* tetragonal Na$_{2}$HgSiS$_{4}$ in I$\bar{4}$2m, No. 121, -4.5% uniaxial strain along [110]: HISS theoretical minimum direct band gap 3.374 eV, total energy per atom referenced to zero strain 11.38 meV atom⁻¹, uniaxial stress (tension positive) -3.398 GPa
* orthorhombic LaAsS in Pnma, No. 62: r²SCAN electron effective mass along [100] 0.11 m_e, m$_{e}$* along b 0.61 m_e, effective mass of electrons along the crystallographic c axis 5.3 m_e
* tetragonal Cu$_{2}$InSnSe$_{4}$ in I$\bar{4}$2m, No. 121: r²SCAN+rVV10 imaginary part of the interband dielectric function at 3 eV 5.5, imaginary part of the interband dielectric function at 5 eV 9.0
* tetragonal MgTi$_{4}$Ir$_{5}$ in P4/mmm, No. 123: r²SCAN average atomic basin volume of magnesium from Bader analysis 5.1 Å3, average atomic basin volume of titanium from Bader analysis 8.7 Å3, average atomic basin volume of iridium from Bader analysis 21.8 Å3
* trigonal MnCo$_{2}$ in P$\bar{3}$m1, No. 164: r²SCAN elastic stiffness constant C$_{11}$ 327 GPa, elastic stiffness constant C$_{12}$ 99.1 GPa, elastic stiffness constant C$_{13}$ 73.5 GPa, elastic stiffness constant C$_{33}$ 316 GPa, elastic stiffness constant C$_{44}$ 65.3 GPa, elastic stiffness constant C$_{14}$ -41.5 GPa
* monoclinic FeOSe in P2$_{1}$/c, No. 14: r²SCAN elastic stiffness constant C$_{11}$ 149 GPa, elastic stiffness constant C$_{12}$ 67.2 GPa, elastic stiffness constant C$_{13}$ 69.8 GPa, elastic stiffness constant C$_{22}$ 182 GPa, elastic stiffness constant C$_{23}$ 48.1 GPa, elastic stiffness constant C$_{33}$ 158 GPa
* cubic In$_{4}$GeS$_{4}$ in Pa$\bar{3}$, No. 205: r²SCAN + SOC ratio of electrical conductivity to relaxation time at 900 K without doping 0.00037 ×10¹⁸ per Ω m s
* monoclinic Y$_{6}$C$_{2}$PSe$_{3}$ in C2/m, No. 12: r²SCAN resistivity–mean free path product along the worst axis 51.0 ×10⁻¹⁶ Ω m²
* tetragonal BaSr$_{2}$AlO in P4/mmm, No. 123: r²SCAN+rVV10 Ba 5p electron count per atom (filled states) 5.9, occupied Ba 5p band center relative to the Fermi level -13.68 eV, Al 3p electron count per atom (filled states) 3.3, occupied Al 3p band center relative to the Fermi level -0.72 eV, O 2p electron count per atom (filled states) 5.4, occupied O 2p band center relative to the Fermi level -3.94 eV
* P63/mmc Er(0001) on Fddd TiSi2(001): r²SCAN+rVV10 interfacial work of separation 3.11 J m⁻², smallest cross-interface atomic separation 2.69 Å, contact potential difference Φ(Er) − Φ(TiSi$_{2}$) -0.272 eV
* low-temperature LaIr$_{2}$Si$_{2}$: r²SCAN imaginary part of the interband dielectric function at 3 eV 13, imaginary part of the interband dielectric function at 5 eV 10
* orthorhombic MgZnSn$_{2}$Sb$_{4}$ in P222$_{1}$, No. 17, 2 + 2 superlattice: r²SCAN ΔH$_{f}$ -0.15 eV/atom
* 1L-MoS$_{2}$/1L-PbI$_{2}$: r²SCAN+rVV10 adhesion energy 11.83 meV/Å², interface spacing 3.591 Å, interfacial dipole 0.08 eV
* alpha-ZrSb$_{2}$, (1 1 0) facet, half a layer of Sb termination above Sb: r²SCAN outward shift δz of outer Sb atoms with respect to mid-slab 0.08 Å
* monoclinic BaTe$_{2}$F$_{10}$ in C2/c, No. 15: r²SCAN+rVV10 mean phonon frequency ⟨ω⟩ for Ba atoms 95 cm-1, mean phonon frequency ⟨ω⟩ for Te atoms 192 cm-1, mean phonon frequency ⟨ω⟩ for F atoms 286 cm-1
* trigonal CaVZnF$_{6}$ in P312, No. 149, +3.6% biaxial strain in the (0001) plane: MACE-MPA-0 (machine-learned potential) total energy per atom referenced to zero strain 10.69 meV atom⁻¹, mean in-plane stress (negative in compression) 3.631 GPa
* Cd3BeSe4 in P-43m: r²SCAN+rVV10 Cd 4d electron count per atom (filled states) 10, VBM-referenced center of mass of the occupied Cd 4d partial DOS -7.81 eV, Se 4p electron count per atom (filled states) 5.0, VBM-referenced center of mass of the occupied Se 4p partial DOS -2.09 eV
* monoclinic AuCrSe$_{4}$ in P2/m, No. 10, at 300 K: r²SCAN κ$_{L}$ 12 W/(m·K), phonon thermal conductivity of the isotopically pure crystal 12 W/(m·K), lattice thermal conductivity κ$_{L}$ for 100 nm grains 6.8 W/(m·K), thermal diffusivity α (lattice only) 6.8 mm²/s, volumetric specific heat at constant volume 1.73 MJ/(m³ K), anharmonic phonon line width in % of frequency (heat-capacity-weighted average) 0.65
* triclinic ZnIn$_{3}$AsSe$_{4}$ in P1, No. 1, electron transport: r²SCAN + SOC S (600 K, doping 1e+18 cm⁻³) -321 μV/K, S (600 K, doping 1e+19 cm⁻³) -145 μV/K, S (600 K, doping 1e+20 cm⁻³) -46 μV/K
* orthorhombic Ca$_{3}$AlAs$_{3}$ in Pnma, No. 62: HSE06 + SOC thermopower of the undoped material at 600 K assuming DOS-proportional scattering -668 μV/K, thermopower of the undoped material at 900 K assuming DOS-proportional scattering -595 μV/K
* hexagonal Zr$_{3}$IrNi$_{2}$Zn$_{3}$ in P$\bar{6}$2m, No. 189: MACE-MPA-0 (machine-learned potential) lowest q = 0 optical phonon frequency ν$_{opt}$ (minus sign if imaginary) 92.66 cm-1
* rhombohedral Ni$_{3}$AuP$_{8}$ in R$\bar{3}$, No. 148: r²SCAN imaginary part of the interband dielectric function at 3 eV 32, imaginary part of the interband dielectric function at 5 eV 8.8
* triclinic C$_{6}$H$_{14}$N$_{2}$O$_{10}$ in P$\bar{1}$, No. 2: r²SCAN+rVV10 energy offset between the first and second valence bands 0.15 eV
* orthorhombic Mo$_{3}$B$_{4}$ in Immm, No. 71, on the lattice of Ta3B4: r²SCAN-L N(E) within ~0.2 eV of E$_{F}$ 0.532 states/eV per atom
* tetragonal KMnCl$_{2}$F in P4/mmm, No. 123: r²SCAN+U (remark: has imaginary modes; without LO-TO splitting) highest Γ-point phonon frequency 449 cm-1
* YMoB4 in Pbam, electrons: HSE06 + SOC S (600 K, doping 1e+18 cm⁻³) -292 μV/K, S (600 K, doping 1e+19 cm⁻³) -466 μV/K, S (600 K, doping 1e+20 cm⁻³) -284 μV/K, S (600 K, doping 1e+21 cm⁻³) -116 μV/K
* HfTi2Ni4As4 in Pm: r²SCAN Hf-site V$_{zz}$ -8.92 ×10²¹ V/m², (V$_{xx}$ − V$_{yy}$)/V$_{zz}$ at the Hf site 0.06, Hf NQCC (absolute value) 727 MHz, frequency of the uppermost Hf NQR line 156 MHz
* orthorhombic CsCdAmTe$_{3}$ in Cmcm, No. 63: r²SCAN+rVV10 Am-site μ$_{spin}$ magnitude (incl. SOC) 6.02 μ_B, net spin magnetic moment including spin–orbit interaction 5.89 μB per formula unit
* orthorhombic RuSb in Pnma, No. 62, (1 1 1) facet: r²SCAN+rVV10 surface energy per unit area 1.80 J m⁻²
* triclinic MgMo$_{3}$S$_{4}$ in P$\bar{1}$, No. 2: HSE theoretical maximum bandgap in the neighbourhood of the Fermi energy 1.886 eV, theoretical ε(lowest unoccupied) − ε(highest occupied) 1.886 eV
* tetragonal Ni$_{4}$Pd$_{5}$ in I4/mmm, No. 139: r²SCAN ε′(633 nm) -16, imaginary relative permittivity (2nk) at 633 nm 19
* 4H-SiC, substitutional S impurity at the C site complexed with O at an interstitial site ($\mathrm{S_{C}}$–$\mathrm{O_{i}}$): HSE net magnetic moment of the defect with charge 0 0 μ_B